Computed values

FeB-type titanium monosilicide, (210) face by the study of adsorption in BEEF-vdW (on RPBE's structures) → standard deviation of the oxygen adsorption energy over the BEEF-vdW ensemble 0.28 eV